Calculated properties

cubic LaS (100)/cubic Tm₂O₃ (110) junction by r2SCAN+rVV10 => shortest distance across 2.46 Å, interface dipole 0.64 eV
sinoite (disilicon dinitride oxide), O–vacancy complex (ON–VSi) by r²SCAN (remark: O_N–v_Si can rearrange into a lower defect) => transition level above valence band (+1/0) 0.57 eV, transition level above valence band (0/-1) 1.35 eV, transition level above valence band (-1/-2) 2.10 eV
NaPtRbS₂ (Cmc2₁) by r²SCAN => electron density of states mass 3.2 m_e, effective density of conduction states at 300 K 1.5e+20 per cm³, distance to the next conduction band 0.18 eV, hole mass 1.3 m_e, hole density of states mass 4.2 m_e, effective density of valence states at 300 K 2.2e+20 per cm³
KCaRhCl6 (P-31c) by r2SCAN+rVV10 shifted to the HSE06 gap => refractive index at 589 nm (across c) 1.83, refractive index at 589 nm (along c) 1.81